Calculated properties

Calculations on Sr$_{2}$Bi$_{2}$Te$_{5}$ [#164] (at a temperature of 600 K) with r2SCAN+rVV10 yield a cutoff frequency for 50% of the phonon heat transport of 31 1/cm and a cutoff frequency for 90% of the phonon heat transport of 79 1/cm. Calculations on the Mn_Ni defect in NiBaO2 [Cmcm, orthorhombic] with r2SCAN with HSE06 band edges yield a ZPL (e⁻ capture at q = +1) of 1.42 eV. With DFT-r2SCAN, we obtain for TlInSb$_{4}$ [#191] (periodic 2/2 multilayer) a ρ of 7.830 g/cm3. With DFT-r2SCAN, we obtain for D019 Fe$_{3}$Ga a Fe 3d projected DOS at the Fermi level (states/eV per Fe atom) of 0.50, a Ga 4s projected DOS at the Fermi level (states/eV per Ga atom) of 0.038 and a Ga 4p projected DOS at the Fermi level (states/eV per Ga atom) of 0.29. Calculations on the (11-21) surface of Sc3Si5 [P-62m] with DFT-r2SCAN yield a surface energy per unit area of 1.11 J/m^2. With DFT-r2SCAN, we obtain for HoOCl [P4/nmm] a bulk modulus −V(∂P/∂V) of 69.0 GPa. Calculations on the (110) surface of Ag2TeS3 [Cmc21] (ending in 2 S over Ag, from the bulk band edges) with r2SCAN+rVV10 yield a surface electron affinity χ of 3.86 eV. With DFT-r2SCAN, we obtain for LaMg$_{2}$Zn$_{4}$ [#139] a bare Drude plasma energy of 4.30 eV, a smallest principal Drude plasma energy ħω_p of 3.97 eV, an energy of the lowest plasmon mode of 11.76 eV, a plasmonic quality factor −ε$_{1}$/ε$_{2}$ at 633 nm of 0.55, a solar absorptivity of the opaque material of 30 % and a daylight transmission at 10 nm thickness of 14 %. Calculations on C$_{24}$H$_{15}$F$_{6}$O$_{8}$BiS$_{8}$ [#2] with r2SCAN+D3(BJ) yield a formation energy from the elements of -0.46 eV atom⁻¹. With r2SCAN + SOC, we obtain for AuMn7N2 [P4/mmm, tetragonal] a spin-only saturation magnetization μ₀M_s of 1.54 T. With r2SCAN+rVV10, we obtain for Ba$_{2}$Sr$_{3}$CaS$_{6}$ [#12] an E above hull of 36 meV atom⁻¹, a cohesion energy of 5.02 eV atom⁻¹ and a ρ of 3.76 g/cm3. With DFT-r2SCAN, we obtain for KNaOsO$_{4}$ [#82] a mean K Bader volume of 20.4 Å3, a mean Na Bader volume of 9.4 Å3, a mean Os Bader volume of 18.3 Å3 and a mean O Bader volume of 19.2 Å3. Calculations on Ba$_{4}$AuSb$_{2}$ [#166] with r2SCAN+rVV10 yield a ρ × λ (worst axis) of 47.1 ×10⁻¹⁶ Ω m². Calculations on Nb2S3 [P21/m] with DFT-r2SCAN yield a modulus of volume elasticity of 85 GPa. Calculations on BiZnInF$_{6}$ [#149] with DFT-r2SCAN yield a formation energy from the elements of -2.32 eV atom⁻¹. Calculations on Ba$_{3}$YMo$_{2}$O$_{9}$ [#12] with r2SCAN+U yield an E above hull of 40 meV atom⁻¹ and a ρ of 6.21 g/cm3. Calculations on a S substitutional on O in coesite (SiO$_{2}$) (on the 8f position with (x, y, z) = (0.21, 0.46, 0.98)) with r2SCAN with HSE06 band edges (remark: further charges may be stable) yield a ZPL (e⁻ capture at q = +1) of 5.99 eV, a relaxation energy E$_{rel}$ (electron capture, initial charge +1) of 1.24 eV, an average phonon energy for electron capture in charge state +1 of 81 meV, a lower-bound estimate of the Huang–Rhys parameter S for electron trapping in charge state +1 of 15.3 and a luminescence band maximum for radiative capture of an electron by the defect with charge +1 of 4.75 eV. With DFT-r2SCAN, we obtain for Y2ScAgC [P4/mmm] a lightness (L*) of 70, a CIELAB a* of -3, a CIELAB yellow-blue coordinate b* of -3 and a CIELAB chroma C* of 4. With r2SCAN+rVV10 with HSE06 band edges, we obtain for a film of W(110) on LiF(110) an electron Schottky barrier of 5.20 eV. Calculations on C$_{4}$H$_{20}$I$_{8}$N$_{2}$O$_{4}$Sb$_{2}$ [#14] with r2SCAN+rVV10 yield an I 5p orbital occupancy per atom of 5.3 and a centre of gravity of the occupied I 5p states with respect to the top of the valence band of -1.92 eV. Calculations on PdTc$_{2}$O$_{8}$ [#81] with G₀W₀@r2SCAN, before the exciton yield a calculated fundamental gap from G0W0 without electron–hole interaction of 3.00 eV. Calculations on tetragonal MnIr(110) on a tetragonal TaP(001) substrate with r2SCAN+rVV10 yield a closest atomic contact across the interface of 2.42 Å. With DFT (LDA), we obtain for AgCN [R3m] (+1% biaxial strain in the (11-20) plane, other dimensions held) (remark: doubtful: it relaxed to a cell whose proportions differ from the given one's by over 8%) a direction-averaged hole mass m$_{h}$ (harmonic mean) of 1.209 m₀, an E$_{strain}$ of 2.426 meV atom⁻¹ and a mean biaxial stress (tension positive) of 2.829 GPa. Calculations on high-temperature LaBO$_{3}$ with DFT-HSE06 yield a formation energy from the elements of -3.21 eV atom⁻¹.